Task: estimate the HSE06 + spin-orbit coupling result for monoclinic Bi2 S1 Te2 in P2_1/m.
Answer: undoped Seebeck coefficient (third, 300 K) -34 μV/K, undoped Seebeck coefficient (third, 600 K) -9 μV/K and undoped Seebeck coefficient (third, 900 K) 27 μV/K

Task: estimate the r2SCAN + spin-orbit coupling result for monoclinic In1 Se3 Te1 in P2_1/m (remark: The undoped crystal's own electrons and holes change the coefficient by 10 μV/K or more up to 10²¹ per cm³ at 300 K, up to 10²¹ at 600 K and up to 10²¹ at 900 K, and the second set's often at heavier doping and lower temperature too. Those values hang on the overlap, and on giving electrons and holes the same relaxation time. r2SCAN can close a real gap. HSE06 gives these bands no gap).
Answer: undoped conductivity over relaxation time (300 K) 30 ×10¹⁸ per Ω m s, undoped conductivity over relaxation time (600 K) 31 ×10¹⁸ per Ω m s and undoped conductivity over relaxation time (900 K) 33 ×10¹⁸ per Ω m s

Q: What does r2SCAN give for monoclinic Al2 Mn1 Pd8 in C2/m?
A: The energy of formation is -0.6 eV/atom.

Q: What does r2SCAN give for rhombohedral Ba2 O32 Ta15 in R-3?
A: The rms displacement along one axis at 298 K (Ba) is 0.118 Å, the rms displacement along one axis at 298 K (Ta) is 0.057 Å and the rms displacement along one axis at 298 K (O) is 0.076 Å.

Task: estimate the r2SCAN result for orthorhombic Cu1 Mg1 O4 Pd1 in Imma.
Answer: bulk modulus 157 GPa

Q: What does r2SCAN+U+rVV10 give for MnThI6 in P-31m?
A: The electron density of states mass is 4.4 m_e, the effective density of conduction states at 300 K is 2.3e+20 per cm³, the distance to the next conduction band of its spin is 0.53 eV, the hole mass is 1.6 m_e, the hole density of states mass is 2.3 m_e and the effective density of valence states at 300 K is 8.5e+19 per cm³.

Task: estimate the r2SCAN result for rhombohedral Cu1 In2 O6 Sb1 in R3.
Answer: mean Bader basin volume (Cu) 13.3 Å³, mean Bader basin volume (In) 12.1 Å³, mean Bader basin volume (Sb) 9.3 Å³ and mean Bader basin volume (O) 13.1 Å³

Q: What does r2SCAN + spin-orbit coupling give for Ti4Mn3Ga in Pmmm?
A: The spin magnetisation is 0.23 T.

Q: What does r2SCAN give for tetragonal Nb2 O6 Ta1 in P4_2/mnm?
A: The calculated band gap with spin-orbit coupling is 0.00 eV.

Task: estimate the r2SCAN+rVV10 result for CsRb2AlSb2 in Ibam.
Answer: nearest neighbours (Al–Sb) 2.76 Å, nearest neighbours (Rb–Sb) 3.56 Å and nearest neighbours (Cs–Cs) 3.65 Å

Task: estimate the r2SCAN result for a (210)-oriented orthorhombic Ba2SiO4 surface in Pnma.
Answer: surface energy 0.8 J/m2

Q: What does r2SCAN give for Y2ZrZn3 in P-3m1?
A: The mean Bader charge (Y) is 1.47 e, the mean Bader charge (Zr) is 0.94 e and the mean Bader charge (Zn) is -1.29 e.